WTaMoRu in P4mm
functional: SevenNet-l3i5 (machine-learned potential)
Hill-averaged shear modulus GH: 52.65 GPa
VRH Young's modulus: 148.2 GPa
C11: 296.4 GPa
C12: 261.6 GPa
C13: 235.6 GPa
C33: 328.5 GPa

CoTi₂O₂(PO₄)₂ in P2₁/c
functional: r2SCAN+U
b-axis hole effective mass: 7.3 m_e
mh* along c: 14 m_e

SrZnSbF in P4/nmm
functional: HSE
theoretical energy band gap: 0.6 eV

Ti₆CoRh₅ in Cmmm
functional: r²SCAN
maximum spin moment within an atomic sphere: 1.63 μ_B

P-3m1 MgCl2(0001) on P-1 Nb2Se9(010)
functional: r2SCAN+rVV10 with HSE06 band edges
VBO (MgCl₂ relative to Nb₂Se₉): -3.18 eV
CBO (MgCl₂ relative to Nb₂Se₉): 2.33 eV

RbK₃Th₂Te₆ in C2/m
functional: r2SCAN+rVV10
ΔE_hull: 42 meV atom⁻¹
cohesion energy: 4.04 eV atom⁻¹
ρ: 5.02 g/cm3
heat of formation with spin-orbit effects included: -1.422 eV atom⁻¹

CaNbB4 in P6/mmm
functional: r²SCAN
minimum B–B interatomic distance: 1.80 Å
dNN(Nb–B): 2.46 Å
dNN(Ca–B): 2.74 Å

Mn₅Si₃O₁₂ garnet
functional: PBE+D3
remark: D3 may have made this false
theoretical energy band gap: 0.7 eV

Rb₄CeSc₃Te₈ in R3̄m
functional: r2SCAN+rVV10
average volume of rubidium atoms by Bader partitioning: 29.6 Å3
average volume of cerium atoms by Bader partitioning: 22.2 Å3
average volume of scandium atoms by Bader partitioning: 12.3 Å3
average volume of tellurium atoms by Bader partitioning: 48.2 Å3

magnesium orthosilicate in Cmc2₁
functional: r²SCAN
RMS atomic displacement (Mg, a axis, 298 K): 0.064 Å
rms displacement of Mg along the b axis at 298 K: 0.069 Å
root mean square atomic displacement (Mg, ∥ c, 298 K): 0.090 Å
RMS atomic displacement (Si, a axis, 298 K): 0.060 Å
rms displacement of Si along the b axis at 298 K: 0.057 Å
root mean square atomic displacement (Si, ∥ c, 298 K): 0.052 Å

trifluorosulfonium tetrafluoroborate in Cmc2₁
functional: HSE
theoretical smallest valence-to-conduction band separation at the same k-point: 7.79 eV

V₆MoAl in Amm2
functional: r²SCAN
plasma frequency ωp: 3.43 eV
root-mean-square Fermi velocity: 2.30 ×10⁵ m/s
product of electrical resistivity ρ and carrier mean free path λ: 11.0 ×10⁻¹⁶ Ω m²
smallest principal plasma frequency: 2.70 eV
maximum Drude plasma frequency: 4.27 eV
product of bulk resistivity and mean free path (ρ0λ) along the optimal axis: 7.21 ×10⁻¹⁶ Ω m²

CaZnC₂N₄ in R3̄m, 1:1 superlattice
functional: r²SCAN
electron band mass: 0.69 m_e

Li₂TlMnCl₈ in P1̄
functional: r2SCAN+U shifted to the HSE06 gap
theoretical absorption threshold measured from the band-gap energy: 0.21 eV
α_dir(589 nm): 0.00 per μm
ideal solar cell efficiency for a 0.5 μm thick absorber with direct absorption only: 17.4 %

Y₃Pd₂PtIn₃ in P6̄2m
functional: r²SCAN
Im ε_inter at ħω = 3 eV: 10
Im ε_inter at ħω = 5 eV: 7.5

orthorhombic gadolinium molybdate
functional: r²SCAN
Weiss constant θ: -0.56 K

Ga2SiTe in I-42d
functional: r2SCAN+rVV10
average volume per atom: 25 Å³ per atom

ordered Hg₀.₅Cd₀.₅Te in P3m1, V_Hg, under the most favorable growth conditions for the defect
functional: r2SCAN+rVV10 with HSE06 band edges
remark: further charges may be stable
defect formation energy at the valence band maximum (q = +3): 1.86 eV
defect formation energy at the valence band maximum (q = +2): 1.44 eV
defect formation energy at the valence band maximum (q = 0): 1.27 eV
defect formation energy at the valence band maximum (q = -2): 1.81 eV

C₁₄H₂₂O₈P₂S₂ in P1̄
functional: r2SCAN+rVV10
Vzz at the P nucleus: -3.04 ×10²¹ V/m²
asymmetry parameter of the electric field gradient at P: 0.61
Vzz at the S nucleus: -20.2 ×10²¹ V/m²
asymmetry parameter of the electric field gradient at S: 0.41
absolute value of eQV_zz/h at the sulfur nucleus: 33.8 MHz
highest nuclear quadrupole resonance frequency of sulfur: 17.4 MHz

Mg₆Ir in Cmcm
functional: r²SCAN
incompressibility: 57 GPa

MnGe₆Se₈ in R3̄
functional: r2SCAN+rVV10
Vzz at the Mn nucleus: 0.38 ×10²¹ V/m²
asymmetry parameter of the electric field gradient at Mn: 0.00
absolute value of eQV_zz/h at the manganese nucleus: 3.04 MHz
highest nuclear quadrupole resonance frequency of manganese: 0.912 MHz
Vzz at the Ge nucleus: -6.63 ×10²¹ V/m²
asymmetry parameter of the electric field gradient at Ge: 0.17

palladium silicide (100) in P4/nmm, Pd₂Si-terminated, with Pd₂Si beneath
functional: r²SCAN
specific surface energy: 1.4 J/m2

corundum-type indium oxide in R3̄c, V_In
functional: r2SCAN with HSE06 band edges
remark: further charges may be stable
number of unpaired spins in charge state +3: 0.00
number of unpaired spins in charge state +2: 1
number of unpaired spins in charge state +1: 2
number of unpaired spins in charge state -2: 1
number of unpaired spins in charge state -3: 0.00

copper(I) phosphate in I4̄2m
functional: r²SCAN
real part ε1 of the complex permittivity for 633 nm light: 4.2
Im(ε) at 633 nm: 1.2